DFT results

orthorhombic Au2Al (space group Cmc21, orthorhombic), (010) surface plane, film thickness 8.8 Å by DFT (r2SCAN) → surface energy 1.15 J/m2
monoclinic MgZn2Cl6 (space group C2/m, monoclinic), cell parameters taken from MgCd2Cl6 by PET-OMat-S+D3(BJ) (machine-learned potential) (remark: without LO-TO splitting) → highest zone-center phonon frequency 293 cm-1